Computed values

r2SCAN+rVV10 predicts that Ge2Si2C (Imm2) (at 12 GPa) has a calculated band gap of 0.0 eV. r²SCAN predicts that Pt5GeSb (P4/mmm) has a reflectance at 450 nm of 60 %, a reflectance at 550 nm of 61 %, a reflectance at 633 nm of 60 % and a reflectance at 650 nm of 60 %. r2SCAN shifted to the HSE06 gap gives RbNaAs2O6 (C2/c, no. 15) a long-wavelength limit of the optical refractive index n∞ of 1.63, an electronic contribution to the dielectric constant of 2.67, a real refractive index (589 nm) of 1.65, a long-wavelength birefringence of 0.062, a birefringence at 589 nm of 0.063 and an Abbe number of 46. r²SCAN gives CsNaZnH4 (P21/m) a Cs 5p orbital occupancy per atom of 6.0, a DOS-weighted average of E − E_VBM over occupied Cs 5p states of -7.57 eV, a Zn 3d orbital occupancy per atom of 10, a DOS-weighted average of E − E_VBM over occupied Zn 3d states of -5.04 eV, a H 1s orbital occupancy per atom of 1.6 and a DOS-weighted average of E − E_VBM over occupied H 1s states of -1.43 eV. r²SCAN predicts that CaCoGa6 (P4/mmm) has a wavelength of the reflectance dip of 710 nm and a reflectance at the local minimum of the reflection spectrum of 45 %. r2SCAN+rVV10 predicts that Bi3Sb (bismuth antimonide) (Pmm2, no. 25) has an imaginary part of the dielectric constant due to interband transitions at 3 eV of 9.0 and an imaginary part of the dielectric constant due to interband transitions at 5 eV of 3.2. r2SCAN+rVV10 gives P63/mmc Ti2AlN(0001) on P63/mmc LiO(0001) (remark: this method failed a lab check: work of separation) a work of separation (WoS) of 10.7 J m⁻². r²SCAN gives MgNb5O8 (P4/m) (remark: elastically unstable) a mass density of 5.92 g/cc. r2SCAN+SOC predicts that electrons in the conduction band of marcasite iron ditelluride (remark: The undoped crystal's own electrons and holes change the coefficient by 10 μV/K or more up to 10¹⁹ per cm³ at 600 K and up to 10²⁰ at 900 K, and the second set's often at heavier doping and lower temperature too. Those values, of which some even have their sign reversed, hang on the gap, and on giving electrons and holes the same relaxation time. r2SCAN usually makes a gap too narrow) has a thermopower at 300 K for a doping level of 1e+18 cm⁻³ of -599 μV/K, a thermopower at 300 K for a doping level of 1e+19 cm⁻³ of -404 μV/K, a thermopower at 300 K for a doping level of 1e+20 cm⁻³ of -226 μV/K and a thermopower at 300 K for a doping level of 1e+21 cm⁻³ of -111 μV/K. HSE gives hole carriers in TmRh3C (thulium rhodium carbide) (Pm-3m, no. 221) a thermopower at 600 K for a doping level of 1e+18 cm⁻³ of -5 μV/K, a thermopower at 600 K for a doping level of 1e+19 cm⁻³ of -5 μV/K, a thermopower at 600 K for a doping level of 1e+20 cm⁻³ of -1 μV/K and a thermopower at 600 K for a doping level of 1e+21 cm⁻³ of 62 μV/K. PET-MAD-S 1.6 (machine-learned potential) gives InGaAlSb3 (indium gallium aluminum antimonide) (I4mm, no. 107) a stiffness matrix element C44 of 21.76 GPa, a Voigt-Reuss-Hill Poisson ratio ν_VRH of 0.289, a polycrystalline longitudinal elastic wave velocity vl of 3.858 km s⁻¹, a S-wave velocity of the polycrystalline material of 2.101 km s⁻¹ and a Debye temperature from elastic wave velocities of 232.8 K. GGA-PBEsol gives CdHg3TeSSe2 (Amm2) a softest optical mode frequency at q = 0 (negative if unstable) of 19.47 1/cm.